Simulation summary

formula, symmetry, theory, electron DOS mass mde [m0], effective density of states at the conduction band edge at room temperature [cm^-3], energy separation to the next conduction band of the same spin [eV], hole effective mass mh* [m0], hole density-of-states effective mass [m0], NV (300 K) [cm^-3]
Zr2AgTeO8, C2/m, DFT (r2SCAN), 6.1, 3.8e+20, 1.44, 1.5, 3.6, 1.7e+20